Calculated properties

1. Zn4TeSe3 [R3m], Zn migration by the vacancy mechanism, charge: 2, path: the easiest that leads in all three directions: r2SCAN+rVV10 on a learned potential's paths migration barrier in all three directions 1.33 eV
2. SrMg2V2O8 [R3m]: HSE06 volume 12.5 Å³/atom
3. Y2ScAlO6 [#148]: PBEsol static dielectric constant 25.5
4. Sr3BN3 [#123], O incorporated on the N sublattice, 1c site (0.5, 0.5, 0), most favorable growth conditions for this defect: r2SCAN with HSE06 band edges (remark: further charges may be stable) formation energy with Fermi level at valence band top (charge +1) -1.06 eV
5. Tl4CdI6 [#128]: r2SCAN+rVV10 energy above hull 0.0 meV/atom, cohesive energy 2.51 eV/atom, density 6.99 g/cm³, formation energy with spin-orbit coupling -0.668 eV/atom
6. selenium disulphide [#1]: r2SCAN (remark: signs depend on the cell's orientation) second-harmonic coefficient (d12) -13.4 pm/V, second-harmonic coefficient (d14) 8.83 pm/V, second-harmonic coefficient (d22) -8.60 pm/V, second-harmonic coefficient (d23) 5.61 pm/V, second-harmonic coefficient (d13) 5.02 pm/V, second-harmonic coefficient (d33) -4.93 pm/V
7. MoRh5Zn4 [#123]: r2SCAN formation energy -0.38 eV/atom
8. Bi4B6O15 [#15]: r2SCAN+rVV10 density 7.43 g/cm³, energy above competing phases -6 meV/atom, cohesive energy 5.81 eV/atom